Simulation summary

ZnHgGeTe₄ in No. 7, temperature: 300 / Boltzmann equation in PET-MAD, on a structure that the potential relaxed and DFT didn't / fractional contribution of the wave-like channel to κ_ph at T = 300 K from the BTE using a machine-learning potential (MLP) 3.81 % / relative weight of the four-phonon channel in the scattering of phonons that carry heat, from MLIP-based Boltzmann transport at 300 K 13.3 % / MFP below which phonons contribute 50% of κ_lat at 300 K (ML potential, BTE) 96.6 nm / κ_ph(300 K) along a from Boltzmann transport with a machine-learned force field 1.35 W/(m·K) / κ_ph,b (300 K, MLIP + BTE) 1.27 W/(m·K) / lattice thermal conductivity κ_L in the c direction at 300 K from the phonon BTE with a machine learning interatomic potential 1.47 W/(m·K)
La2GaAlO6 in R-3, temperature: 300 / Boltzmann equation in PET-MAD, on a structure that the potential relaxed and DFT didn't / fractional contribution of the wave-like channel to κ_ph at T = 300 K from the BTE using a machine-learning potential (MLP) 10.76 % / relative weight of the four-phonon channel in the scattering of phonons that carry heat, from MLIP-based Boltzmann transport at 300 K 8.0 % / MFP below which phonons contribute 50% of κ_lat at 300 K (ML potential, BTE) 5.8 nm / κ_ph(300 K) along a from Boltzmann transport with a machine-learned force field 4.59 W/(m·K) / κ_ph,b (300 K, MLIP + BTE) 4.59 W/(m·K) / lattice thermal conductivity κ_L in the c direction at 300 K from the phonon BTE with a machine learning interatomic potential 5.59 W/(m·K)